formula	symmetry	case	functional	remark	result
K<sub>5</sub>AgO<sub>2</sub>S	P4/mmm	vacant K site, at (0, 0, 0), Wyckoff 1a	r2SCAN+rVV10 with HSE06 band edges	further charges may be stable	N<sub>unpaired</sub> (q = 0) 1; N<sub>unpaired</sub> (q = -1) 0.00
Al<sub>11</sub>O<sub>15</sub>N	P1	N-on-Al antisite, at (0.52, 0.24, 0.86), Wyckoff 1a	r2SCAN with HSE06 band edges	further charges may be stable	N<sub>unpaired</sub> (q = +1) 1; N<sub>unpaired</sub> (q = 0) 0.00; N<sub>unpaired</sub> (q = -1) 1; N<sub>unpaired</sub> (q = -2) 2; N<sub>unpaired</sub> (q = -3) 1
gurimite (Ba<sub>3</sub>V<sub>2</sub>O<sub>8</sub>)	-	substitutional Cl on the O site, 6c position, (x, y, z) = (0, 0, 0.33)	r2SCAN with HSE06 band edges	further charges may be stable	N<sub>unpaired</sub> (q = +1) 0.00; N<sub>unpaired</sub> (q = 0) 1
chalcopyrite ZnSiP<sub>2</sub>	I-42d	vacant Zn site	r2SCAN with HSE06 band edges	-	N<sub>unpaired</sub> (q = -1) 1; N<sub>unpaired</sub> (q = -2) 0.00
Zn<sub>4</sub>V<sub>2</sub>O<sub>9</sub>	P2<sub>1</sub>	native vanadium interstitial	r2SCAN with HSE06 band edges	further charges may be stable	N<sub>unpaired</sub> (q = +5) 0.00; N<sub>unpaired</sub> (q = +4) 1; N<sub>unpaired</sub> (q = +3) 2; N<sub>unpaired</sub> (q = +2) 3; N<sub>unpaired</sub> (q = +1) 4
Cu2GaBS4	I-4	Cr on Cu's site, site 2a at 0 0 0	r2SCAN with HSE06 band edges	-	N<sub>unpaired</sub> (q = +2) 3; N<sub>unpaired</sub> (q = +1) 4; N<sub>unpaired</sub> (q = 0) 5; N<sub>unpaired</sub> (q = -1) 4; N<sub>unpaired</sub> (q = -2) 3
olivine-type Mg<sub>2</sub>GeS<sub>4</sub>	-	native S interstitial	r2SCAN with HSE06 band edges	-	N<sub>unpaired</sub> (q = +2) 0.00; N<sub>unpaired</sub> (q = +1) 1; N<sub>unpaired</sub> (q = 0) 0.00; N<sub>unpaired</sub> (q = -2) 0.00
Mg<sub>5</sub>(BO<sub>3</sub>)<sub>3</sub>F	Pnma	vacant O site, Wyckoff position 8d at (0.01, 0.14, 0.81)	r2SCAN with HSE06 band edges	further charges may be stable	N<sub>unpaired</sub> (q = +2) 0.00; N<sub>unpaired</sub> (q = 0) 0.00; N<sub>unpaired</sub> (q = -1) 1
Ba2Si	Pnma	C on Si's site	r2SCAN with HSE06 band edges	further charges may be stable	N<sub>unpaired</sub> (q = +2) 2; N<sub>unpaired</sub> (q = +1) 1
BaSb<sub>2</sub>F<sub>12</sub>	P-1	substitutional Y on the Ba site	r2SCAN+rVV10 with HSE06 band edges	-	N<sub>unpaired</sub> (q = +1) 0.00; N<sub>unpaired</sub> (q = 0) 1; N<sub>unpaired</sub> (q = -1) 0.00
NaCuZrS<sub>3</sub>	Cmcm	substitutional Ni on the Zr site	r2SCAN with HSE06 band edges	-	N<sub>unpaired</sub> (q = 0) 0.00; N<sub>unpaired</sub> (q = -1) 1; N<sub>unpaired</sub> (q = -2) 2
wurtzite ZnS	P63mc	Zn vacancy	r2SCAN with HSE06 band edges	further charges may be stable	N<sub>unpaired</sub> (q = +2) 0.00; N<sub>unpaired</sub> (q = -1) 1; N<sub>unpaired</sub> (q = -2) 0.00
α-FeP<sub>4</sub>	-	vacant Fe site, 4e site (0.14, 0.17, 0.38)	r2SCAN with HSE06 band edges	-	N<sub>unpaired</sub> (q = 0) 0.00; N<sub>unpaired</sub> (q = -1) 1; N<sub>unpaired</sub> (q = -2) 0.00
Sn(IO<sub>3</sub>)<sub>4</sub>	P-1	Li at an interstitial site	r2SCAN+rVV10 with HSE06 band edges	further charges may be stable	N<sub>unpaired</sub> (q = +1) 0.00; N<sub>unpaired</sub> (q = 0) 1